DFT results

Formula; Symmetry; Functional; L*; Colour parameter a*; CIELAB b*; Chroma in the CIE L*a*b* colour space
Ti2AsSe6; C2/m; r2SCAN+rVV10; 64; 2; 4; 5
NiAlSn; F-43m; r2SCAN; 69; -1; -22; 22